Calculated properties

InZrN2 (#123) by DFT-LDA (remark: doubtful: it includes the strain energy of another functional's geometry) => ΔH_mix relative to ZrN (Fm-3m) and InN (Fm-3m) 192.6 meV per atom